DFT results

Compound & Symmetry & Method & Result \\
\hline
Sr2Pt4InSn3 & P-4m2 & DFT-r2SCAN & volume of the unit cell 231.9 Å³; number of formula units Z 1 \\
HfVO3 & R3c & r2SCAN+U & unit cell volume (hexagonal axes) 351.3 Å³; number of formula units Z 6 \\
tetragonal La$_{2}$MnIrN$_{4}$ & P4/mmm & DFT-r2SCAN & unit cell volume 556.8 Å³; number of atoms in the cell 40 \\
hexagonal YCuSn & P6$_{3}$mc & DFT-r2SCAN & unit cell volume 129.1 Å³; number of formula units Z 2 \\